We ran r²SCAN on calcium indium aluminum oxide (Ca₂InAlO₅) (Cmc2₁) (remark: signs depend on the cell's orientation) and found that its piezoelectric stress coefficient (e15) is 0.23 C/m², its piezoelectric stress coefficient (e24) is 0.36 C/m², its piezoelectric stress coefficient (e31) is 0.28 C/m², its piezoelectric stress coefficient (e32) is 0.20 C/m² and its piezoelectric stress coefficient (e33) is 0.98 C/m².
We ran r2SCAN+rVV10 on Sr2Ca2Bi2S (I4/mmm) and found that its hole mass (in the ab plane) is 1.2 m_e and its hole mass (along c) is 0.19 m_e.
We ran r2SCAN+rVV10 on C₈H₈HgN₄S₂ (Fdd2) and found that its gap slope with pressure is -112 meV/GPa, its calculated gap slope with log volume is 1.73 eV, its calculated least direct gap slope with log volume is 1.43 eV and its hydrostatic bulk modulus is 15.5 GPa.
When TlBaCrCl6 (P-31c) is calculated with r2SCAN+U+rVV10, the site moments (Cr) is 2.75 μB.
We ran r²SCAN on Sc₂(HPO₃)₃ (P6₃/m) (absolute temperature 300 K) and found that its median speed (heat carriers along the worst direction) is 1.3 km/s.
When Zr5ZnSb3 (P63/mcm) is calculated with r²SCAN, the lattice constant a is 8.630 Å and the lattice constant c is 5.859 Å. As measured, it has a = 8.555, c = 5.82 Å (Hf5Sn3Cu type).
We ran HSE on scheelite-type europium(II) molybdate and found that its calculated band gap is 1.6 eV.
When Dy₂OS₂ (P2₁/c) (absolute temperature 300 K) is calculated with r²SCAN, the median free path (heat carriers) is 45 nm, the median speed (heat carriers) is 2.3 km/s and the median lifetime (heat carriers) is 17 ps.
We ran r²SCAN on the (401̄) surface of yttrium zirconium nitride (Y₅ZrN₆) (C2/m) and found that its surface energy is 1.6 J/m2.
When the intermetallic Ca₂MgNi₂(100) surface (Immm) (d_slab = 12.4 Å) is calculated with r2SCAN+rVV10, the density of states within about 0.2 eV of the Fermi level is 0.484 states/eV per atom.
When chromium manganese silicide (Cr₂MnSi) (Immm) is calculated with r²SCAN, the bulk modulus is 151 GPa.
We ran r²SCAN on intermetallic Sc₃RhPd₂Ga₃ (P6̄2m) and found that its plasma frequency is 3.08 eV, its rms Fermi velocity is 3.14 ×10⁵ m/s, its resistivity times mean free path is 18.1 ×10⁻¹⁶ Ω m², its lowest plasma frequency is 2.96 eV, its highest plasma frequency is 3.13 eV and its resistivity times mean free path along best axis is 17.8 ×10⁻¹⁶ Ω m².